Calculated properties

## MgSrBaSbAs (space group Cmc21)
r2SCAN+rVV10 shifted to the HSE06 gap results
calculated blueshift of the absorption onset from the bandgap: 0.14 eV
direct absorption onset at α = 10 μm⁻¹: 2.05 eV
coefficient of direct absorption for 589 nm light: 12 per μm
ideal PCE at 0.5 μm absorber thickness (direct transitions only): 28.3 %

## Sc2Te3 (space group P21/m)
r2SCAN shifted to the HSE06 gap + spin-orbit coupling results
calculated blueshift of the absorption onset from the bandgap: 0.41 eV
direct absorption onset at α = 10 μm⁻¹: 1.66 eV
coefficient of direct absorption for 589 nm light: 19 per μm
ideal PCE at 0.5 μm absorber thickness (direct transitions only): 14.6 %

## MoMnN2 (space group P63/mmc)
r2SCAN shifted to the HSE06 gap results
calculated blueshift of the absorption onset from the bandgap: 0.51 eV
direct absorption onset at α = 10 μm⁻¹: 2.15 eV
coefficient of direct absorption for 589 nm light: 8.1 per μm
ideal PCE at 0.5 μm absorber thickness (direct transitions only): 18.0 %

## niobium(IV) chloride (space group C2/m)
r2SCAN+rVV10 shifted to the HSE06 gap results
calculated blueshift of the absorption onset from the bandgap: 0.61 eV
direct absorption onset at α = 10 μm⁻¹: 3.48 eV
coefficient of direct absorption for 589 nm light: 0.38 per μm
ideal PCE at 0.5 μm absorber thickness (direct transitions only): 8.5 %